Calculated properties

Calculations on Ge4SnSTe4 (R-3m, rhombohedral) with PET-OMAD-S (machine-learned potential) yield an elastic stiffness coefficient c44 of 49.71 GPa, a polycrystalline Poisson's ratio ν (Hill average) of 0.271, a v_L (polycrystal) of 3.793 km/s, an aggregate shear-wave velocity V_S of 2.126 km/s and a Θ_D (elastic) of 240.4 K. With PET-OMat-S (machine-learned potential), we obtain for ordered Mg0.8Zn0.2Ag (P4/mmm, tetragonal) an elastic stiffness coefficient c44 of 47.81 GPa, a polycrystalline Poisson's ratio ν (Hill average) of 0.319, a v_L (polycrystal) of 3.978 km/s, an aggregate shear-wave velocity V_S of 2.051 km/s and a Θ_D (elastic) of 260.8 K. Calculations on ordered Ga0.875Al0.125Sb (R3m, rhombohedral) with PET-OMAD-S (machine-learned potential) yield an elastic stiffness coefficient c44 of 23.06 GPa, a polycrystalline Poisson's ratio ν (Hill average) of 0.270, a calculated Vickers hardness (empirical relation) of 3.952 GPa, a v_L (polycrystal) of 3.920 km/s, an aggregate shear-wave velocity V_S of 2.200 km/s and a Θ_D (elastic) of 238.4 K. Calculations on SrOs2O6 (P-31m, trigonal) with SevenNet-l3i5 (machine-learned potential) yield an elastic stiffness coefficient c44 of 26.17 GPa, a polycrystalline Poisson's ratio ν (Hill average) of 0.341, a v_L (polycrystal) of 4.085 km/s, an aggregate shear-wave velocity V_S of 2.005 km/s and a Θ_D (elastic) of 275.5 K. Calculations on Y2HfP3 (I4/mmm) with SevenNet-l3i5 (machine-learned potential) yield an elastic stiffness coefficient c44 of 38.71 GPa, a polycrystalline Poisson's ratio ν (Hill average) of 0.287, a v_L (polycrystal) of 5.318 km/s, an aggregate shear-wave velocity V_S of 2.907 km/s and a Θ_D (elastic) of 349.5 K. Calculations on Hg4ZnSe2Te3 (R3m, rhombohedral) with PET-OMat-S+D3(BJ) (machine-learned potential) yield an elastic stiffness coefficient c44 of 12.64 GPa, a polycrystalline Poisson's ratio ν (Hill average) of 0.360, a v_L (polycrystal) of 2.858 km/s, an aggregate shear-wave velocity V_S of 1.338 km/s and a Θ_D (elastic) of 142.0 K. Calculations on ordered SrSe0.8Te0.2 (I4/m, tetragonal) with MACE-MPA-0 (machine-learned potential) yield an elastic stiffness coefficient c44 of 20.59 GPa, a polycrystalline Poisson's ratio ν (Hill average) of 0.226, a v_L (polycrystal) of 4.040 km/s, an aggregate shear-wave velocity V_S of 2.404 km/s and a Θ_D (elastic) of 248.2 K. With MACE-MPA-0 (machine-learned potential), we obtain for ZnIn2GeO6 (P-6m2) an elastic stiffness coefficient c44 of 56.66 GPa, a polycrystalline Poisson's ratio ν (Hill average) of 0.343, a v_L (polycrystal) of 5.207 km/s, an aggregate shear-wave velocity V_S of 2.548 km/s and a Θ_D (elastic) of 367.2 K. With DFT-r2SCAN, we obtain for wurtzite aluminium nitride (P6_3mc, hexagonal) an elastic stiffness coefficient c44 of 124.4 GPa, a polycrystalline Poisson's ratio ν (Hill average) of 0.237, a calculated Vickers hardness (empirical relation) of 20.22 GPa, a v_L (polycrystal) of 10.89 km/s, an aggregate shear-wave velocity V_S of 6.393 km/s and a Θ_D (elastic) of 967.1 K. In the lab, it shows a C44 of 118 GPa (hexagonal, single crystal, 298 K), a Poisson's ratio of 0.25 (ceramic, hot-pressed), a Vickers hardness of 12 GPa (wurtzite, ceramic, 298 K), a longitudinal speed of sound of 10500 m/s (ceramic), a transverse speed of sound of 6.27 km/s (ceramic, hot pressed, 1% porosity) and a Debye temperature of 950 K (wurtzite, 0 K, calorimetric). With DFT-PBEsol, we obtain for BaSrCaFeO6 (F-43m, cubic) an elastic stiffness coefficient c44 of 33.33 GPa, a largest local spin magnetic moment μ_spin of 2.205 μB, a polycrystalline Poisson's ratio ν (Hill average) of 0.319, a v_L (polycrystal) of 6.035 km/s, an aggregate shear-wave velocity V_S of 3.109 km/s and a Θ_D (elastic) of 438.4 K. With PET-OMat-S (machine-learned potential), we obtain for MoRuIrO6 (P3m1, trigonal) an elastic stiffness coefficient c44 of 151.9 GPa, a polycrystalline Poisson's ratio ν (Hill average) of 0.307, a v_L (polycrystal) of 6.883 km/s, an aggregate shear-wave velocity V_S of 3.633 km/s and a Θ_D (elastic) of 562.1 K.